Calculated properties

compound; space group; theory; result
Pt3Ir; P-6m2, #187; RPBE; "unit cell volume 62.75 Å³; number of formula units Z 1"
HfZrSbP; R3m, #160; LAK; "cell volume V (hexagonal axes, 12 atoms) 257.6 Å³; volume per atom 21.47 Å³"